First-principles data

- C8H4As2 in P21/c, No. 14: rVV10 conventional cell volume (28 atoms) 406.2 Å³
- TiTaC2 in P-6m2: DFT (PBEsol) cell volume V (Z = 1) 49.52 Å³, volume per atom 12.38 Å³
- AlSe in R-3m, No. 166: DFT-LDA unit cell volume (hexagonal axes) 287.0 Å³, number of atoms in the cell 12
- Sn2SSe3 in P-6m2: PBE+D3(BJ) (remark: doubtful: it relaxed to a cell whose proportions differ from the given one's by over 8%) unit cell volume 282.2 Å³, number of formula units Z 2, volume per atom 23.51 Å³
- O3TiV in R3c, No. 161: r2SCAN+U volume of the unit cell (hexagonal axes) 312.0 Å³, number of atoms in the cell 30
- MgGeS3 in Pnma: MACE-MPA-0 (machine-learned potential) cell volume 374.0 Å³, number of formula units Z 4
- Co2As in I4/mmm: HSE06 hybrid DFT unit cell volume (Z = 2) 73.85 Å³
- K2Nb5O16Ta in P1, No. 1: r2SCAN meta-GGA conventional cell volume 317.1 Å³, number of formula units Z 1
- PbH2 in Pnma: DFT (PBEsol) unit cell volume (12 atoms) 186.3 Å³, volume per atom 15.52 Å³
- In5Sb3SnTe in P1, No. 1: r2SCAN meta-GGA volume of the unit cell 358.1 Å³, number of formula units Z 1
- PbSe6Si2Zr in P312, No. 149: r2SCAN+rVV10 cell volume V (Z = 1) 269.0 Å³
- FeLaO4Sr in P4/nmm, No. 129: r2SCAN+U conventional cell volume 191.8 Å³, number of formula units Z 2, volume per atom 13.70 Å³
- AuCuSn2 in P-3m1: PET-OMat-S (machine-learned potential) conventional cell volume 86.45 Å³, number of formula units Z 1
- AgCuGa2Se2Te2 in C2, No. 5: HSE06 hybrid DFT unit cell volume (16 atoms) 421.9 Å³
- B3Tc4V3 in P63mc, No. 186: r2SCAN meta-GGA unit-cell volume 225.2 Å³, number of formula units Z 2
- BaInSn in P63/mmc: r2SCAN meta-GGA unit cell volume 419.9 Å³, number of atoms in the cell 12, volume per atom 34.99 Å³
- CNTi4 in I-4m2, No. 119: AM05 conventional cell volume 152.4 Å³, number of atoms in the cell 12, volume per atom 12.70 Å³
- kesterite-type Cu2S4SnZn: SCAN volume of the unit cell (Z = 2) 315.0 Å³
- NbO8TaW2 in Cmm2, No. 35: PET-MAD-S 1.6 (machine-learned potential) volume of the unit cell 275.5 Å³, number of formula units Z 2
- Cl6LuNa3 in R3, No. 146: PET-MAD-S 1.6+D3(BJ) (machine-learned potential) cell volume V (hexagonal axes, Z = 3) 743.6 Å³
- BrClH2O2PbSr in Cm, No. 8: DFT (PBEsol) volume of the unit cell (16 atoms) 290.1 Å³, volume per atom 18.13 Å³
- ordered In0.25Ga0.75SeI in P1, No. 1: PET-OMat-S+D3(BJ) (machine-learned potential) unit-cell volume (12 atoms) 382.8 Å³, volume per atom 31.90 Å³
- B3Be4CsO9 in Pnma, No. 62: r2SCAN meta-GGA volume of the conventional unit cell (68 atoms) 724.2 Å³, volume per atom 10.65 Å³
- NaLiMnO3 in Fdd2: PBE+U volume of the conventional unit cell (96 atoms) 944.6 Å³
- Ga3P2As in Pmn21: r2SCAN meta-GGA conventional cell volume 252.4 Å³, number of formula units Z 2
- BaHf6N9 in R-3, No. 148: r2SCAN meta-GGA volume of the conventional unit cell (hexagonal axes) 754.6 Å³, number of atoms in the cell 48
- AlAsBiIn in R3m, No. 160: PET-OMAD-S (machine-learned potential) cell volume (hexagonal axes, Z = 3) 359.5 Å³
- ordered Si0.375Ge0.625 in Pm, No. 6: Tersoff (force field) volume of the unit cell 345.6 Å³, number of atoms in the cell 16
- In2NP in R-3m, No. 166: rev-vdW-DF2 unit cell volume (hexagonal axes) 205.9 Å³, number of atoms in the cell 12
- SrThSc2PtGeN in P4/nmm: r2SCAN meta-GGA volume of the conventional unit cell (Z = 2) 303.0 Å³, volume per atom 21.64 Å³
- ordered SnTe0.2S0.8 in Cmc21, No. 36: r2SCAN meta-GGA unit cell volume 1103 Å³, number of atoms in the cell 40
- C4MoTa3 in R-3m, No. 166: BEEF-vdW unit-cell volume (hexagonal axes) 264.8 Å³, number of atoms in the cell 24